Computed values

CoNi3H4 [Pm-3m] was studied in PET-OMat-S (machine-learned potential), where its cell volume (8 atoms) equals 51.08 Å³. Within DFT (r2SCAN), NaLiTiCrSe4 [P2/m] is found to have a cell volume (Z = 1) of 159.9 Å³ and a volume per atom of 19.99 Å³. Within PET-OMat-S (machine-learned potential), copper cobalt tin sulfide [Fmm2] is found to have a cell volume (Z = 4) of 632.5 Å³ and a volume per atom of 19.77 Å³. Within hybrid DFT (HSE06), CuAgHgSnSe2Te2 [C2] is found to have a cell volume of 469.2 Å³ and a number of atoms in the cell of 16. Within DFT (r2SCAN), 3R-copper gallium oxide is found to have a cell volume (hexagonal axes) of 130.7 Å³ and a number of atoms in the cell of 12. La2ZnVO6 [P4/mmm] was studied in PET-OMat-S (machine-learned potential), where its cell volume (10 atoms) equals 123.3 Å³. Cs2ScAgF6 [Fm-3m] was studied in r2SCAN+rVV10, where its cell volume (40 atoms) equals 706.2 Å³ and its volume per atom equals 17.66 Å³. Within DFT (r2SCAN), CeRh2Ge2 [I4/mmm] is found to have a cell volume of 182.0 Å³ and a number of atoms in the cell of 10. Within DFT-PBEsol, BiRuO3 [R3c] is found to have a cell volume (hexagonal axes, Z = 6) of 353.4 Å³ and a volume per atom of 11.78 Å³. Within r2SCAN+rVV10, NaAg2BiF6 [Fm-3m] is found to have a cell volume of 642.8 Å³ and a number of atoms in the cell of 40. YSc2In3Se6 [C2/m] was studied in hybrid DFT (HSE06), where its cell volume equals 639.3 Å³ and its number of formula units Z equals 2. Ca3Ni2GeSi3O15 [C2/c] was studied in DFT (r2SCAN), where its cell volume equals 1022 Å³, its number of atoms in the cell equals 96 and its volume per atom equals 10.65 Å³. CsIn2Te4 [C2/m] was studied in r2SCAN+rVV10, where its cell volume (28 atoms) equals 1091 Å³. YCr2Si2C [P4/mmm] was studied in DFT (r2SCAN), where its cell volume equals 83.34 Å³, its number of atoms in the cell equals 6 and its volume per atom equals 13.89 Å³. tin disulfide [P63mc] was studied in DFT-PBE, where its cell volume equals 166.4 Å³, its number of atoms in the cell equals 6 and its volume per atom equals 27.73 Å³. Within DFT (LDA), Sr2Ru4GaGeAs2 [Amm2] is found to have a cell volume of 366.6 Å³ and a number of formula units Z of 2.